Calculations on the 119Sn Mössbauer spectrum of SnGeSe$_2$ (space group P2$_1$/m, no. 11) with r2SCAN+rVV10 yield an isomer shift at Sn nuclei (CaSnO$_3$ or SnO$_2$ standard) of 3.59 mm/s, a Sn Mössbauer ΔE$_Q$ of 0.18 mm/s and an EFG tensor eigenvalue V$_{zz}$ for Sn of -2.10 ×10²¹ V/m².
With DFT-r2SCAN, we obtain for the 119Sn Mössbauer spectrum of Ti$_2$Rh$_2$Sn (space group P4/mbm, no. 127) an isomer shift at Sn nuclei (CaSnO$_3$ or SnO$_2$ standard) of 1.62 mm/s, a Sn Mössbauer ΔE$_Q$ of -0.73 mm/s, an EFG tensor eigenvalue V$_{zz}$ for Sn of 8.86 ×10²¹ V/m² and a quadrupole asymmetry parameter for tin of 0.00.
With DFT-r2SCAN, we obtain for the 119Sn Mössbauer spectrum of Rb$_2$SnH$_4$ (space group P2$_1$/m, no. 11) an isomer shift at Sn nuclei (CaSnO$_3$ or SnO$_2$ standard) of 2.14 mm/s, a Sn Mössbauer ΔE$_Q$ of 1.95 mm/s, an EFG tensor eigenvalue V$_{zz}$ for Sn of -23.5 ×10²¹ V/m² and a quadrupole asymmetry parameter for tin of 0.10.
With r2SCAN+rVV10, we obtain for the 119Sn Mössbauer spectrum of Mn$_3$SnCl$_8$ (space group R-3m, no. 166) an isomer shift at Sn nuclei (CaSnO$_3$ or SnO$_2$ standard) of 4.43 mm/s, a Sn Mössbauer ΔE$_Q$ of -0.33 mm/s, an EFG tensor eigenvalue V$_{zz}$ for Sn of 3.93 ×10²¹ V/m² and a quadrupole asymmetry parameter for tin of 0.00.
With DFT-r2SCAN, we obtain for the 119Sn Mössbauer spectrum of hafnium nickel tin half-Heusler an isomer shift at Sn nuclei (CaSnO$_3$ or SnO$_2$ standard) of 1.45 mm/s and a Sn Mössbauer ΔE$_Q$ of 0.00 mm/s.
With DFT-r2SCAN, we obtain for the 119Sn Mössbauer spectrum of Y$_5$Ga$_2$Sn (space group I4/mcm, no. 140) an isomer shift at Sn nuclei (CaSnO$_3$ or SnO$_2$ standard) of 1.69 mm/s, a Sn Mössbauer ΔE$_Q$ of -0.16 mm/s, an EFG tensor eigenvalue V$_{zz}$ for Sn of 1.98 ×10²¹ V/m² and a quadrupole asymmetry parameter for tin of 0.00.
Calculations on the 119Sn Mössbauer spectrum of Ti$_4$Zn$_3$Sn (space group Pmma, no. 51) with DFT-r2SCAN yield an isomer shift at Sn nuclei (CaSnO$_3$ or SnO$_2$ standard) of 1.61 mm/s, a Sn Mössbauer ΔE$_Q$ of 1.15 mm/s, an EFG tensor eigenvalue V$_{zz}$ for Sn of -13.4 ×10²¹ V/m² and a quadrupole asymmetry parameter for tin of 0.43.
Calculations on the 119Sn Mössbauer spectrum of PdCu6Sn (space group P-6m2) with DFT-r2SCAN yield an isomer shift at Sn nuclei (CaSnO$_3$ or SnO$_2$ standard) of 1.63 mm/s and a Sn Mössbauer ΔE$_Q$ of -0.05 mm/s.
With DFT-r2SCAN, we obtain for the 119Sn Mössbauer spectrum of TiTaSn (space group I4/mmm, no. 139) an isomer shift at Sn nuclei (CaSnO$_3$ or SnO$_2$ standard) of 1.67 mm/s, a Sn Mössbauer ΔE$_Q$ of 0.40 mm/s, an EFG tensor eigenvalue V$_{zz}$ for Sn of -4.84 ×10²¹ V/m² and a quadrupole asymmetry parameter for tin of 0.00.
With DFT-r2SCAN, we obtain for the 119Sn Mössbauer spectrum of Ba$_8$Ga$_2$Sn (space group C2/m, no. 12) an isomer shift at Sn nuclei (CaSnO$_3$ or SnO$_2$ standard) of 2.00 mm/s, a Sn Mössbauer ΔE$_Q$ of -0.77 mm/s, an EFG tensor eigenvalue V$_{zz}$ for Sn of 8.24 ×10²¹ V/m² and a quadrupole asymmetry parameter for tin of 0.92.
With DFT-r2SCAN, we obtain for the 119Sn Mössbauer spectrum of PdCuSn (space group I4mm, no. 107) an isomer shift at Sn nuclei (CaSnO$_3$ or SnO$_2$ standard) of 1.81 mm/s, a Sn Mössbauer ΔE$_Q$ of 1.11 mm/s, an EFG tensor eigenvalue V$_{zz}$ for Sn of -13.4 ×10²¹ V/m² and a quadrupole asymmetry parameter for tin of 0.00.
Calculations on the 119Sn Mössbauer spectrum of Ca2SnBi4 (space group I4/mmm) with r2SCAN+rVV10 yield an isomer shift at Sn nuclei (CaSnO$_3$ or SnO$_2$ standard) of 2.81 mm/s, a Sn Mössbauer ΔE$_Q$ of -0.86 mm/s, an EFG tensor eigenvalue V$_{zz}$ for Sn of 10.4 ×10²¹ V/m² and a quadrupole asymmetry parameter for tin of 0.00.
With r2SCAN+rVV10, we obtain for the 119Sn Mössbauer spectrum of La6Sn2AsSe3 (space group C2/m) an isomer shift at Sn nuclei (CaSnO$_3$ or SnO$_2$ standard) of 2.01 mm/s and a Sn Mössbauer ΔE$_Q$ of 0.05 mm/s.